{"compound": "Ga₃Te₂Se", "space_group": "Cmcm", "system": "temperature: 900, bands: hse06, carriers: electrons, doping: 19", "method": "AMSET without the carriers' screening of phonons (r2SCAN's bands fitted to HSE06's, with spin-orbit coupling)", "S (AMSET, n_e = 10¹⁹ cm⁻³, T = 900 K) [uV/K]": -380, "(S²σ)_max along the best-performing axis (n-type, T = 900 K, AMSET) [μW/(cm K²)]": 27.7, "AMSET peak σS² along the most favourable axis divided by σS² along the least favourable axis at equal n-type doping and 900 K": 2.1}